## Ru6 Sc5 Si1 (#71)
DFT (r2SCAN) results
3d-projected local density of states at the Fermi level per eV per scandium atom: 0.23
4d-projected local density of states at the Fermi level per eV per ruthenium atom: 0.64
3p-projected local density of states at the Fermi level per eV per silicon atom: 0.20

## Ca2 O6 Os1 Tl3 (#12)
r2SCAN shifted to the HSE06 gap results
refractive index nb at 589 nm: 2.70
real part of the refractive index at 589 nm with the electric field 9° off the a axis: 2.72
principal refractive index at 589 nm (axis nearly normal to the ab plane): 3.06